{"compound": "BaZnMoF7", "space_group": "P21/c, No. 14", "method": "r²SCAN+U shifted to the HSE06 gap", "long-wavelength limit of the optical refractive index n∞": 1.61, "clamped-ion dielectric permittivity ε(∞)": 2.59, "index of refraction n for 589 nm light": 1.62, "zero-frequency electronic birefringence Δn(0)": 0.011, "optical anisotropy Δn (589 nm)": 0.012, "Abbe's number": 63}
{"compound": "RbPt2O3", "space_group": "R-3m", "method": "r²SCAN shifted to the HSE06 gap+SOC", "long-wavelength limit of the optical refractive index n∞": 2.27, "clamped-ion dielectric permittivity ε(∞)": 5.16, "index of refraction n for 589 nm light": 2.45, "zero-frequency electronic birefringence Δn(0)": 0.444, "optical anisotropy Δn (589 nm)": 0.611, "lowest photon energy with direct absorption coefficient α_dir ≥ 1 μm⁻¹ [eV]": 2.36}
{"compound": "AuIn5Te8", "space_group": "P-42m, No. 111", "method": "r²SCAN+rVV10 shifted to the HSE06 gap", "long-wavelength limit of the optical refractive index n∞": 3.16, "clamped-ion dielectric permittivity ε(∞)": 10.0, "index of refraction n for 589 nm light": 3.61, "zero-frequency electronic birefringence Δn(0)": 0.066, "optical anisotropy Δn (589 nm)": 0.564, "lowest photon energy with direct absorption coefficient α_dir ≥ 1 μm⁻¹ [eV]": 1.02}
{"compound": "LaY2N3", "space_group": "C2/m", "method": "r²SCAN shifted to the HSE06 gap", "long-wavelength limit of the optical refractive index n∞": 2.98, "clamped-ion dielectric permittivity ε(∞)": 8.89, "index of refraction n for 589 nm light": 2.82, "zero-frequency electronic birefringence Δn(0)": 0.021, "optical anisotropy Δn (589 nm)": 0.033, "lowest photon energy with direct absorption coefficient α_dir ≥ 1 μm⁻¹ [eV]": 1.19}